Simulation summary

Li1 Rb1 Se4 Y2 (space group Cmcm) | r2SCAN+rVV10 | m$_e$* 0.55 m0
Dy2 Er1 Rb3 S6 (space group C2/m) | r2SCAN+rVV10 | m$_e$* 0.53 m0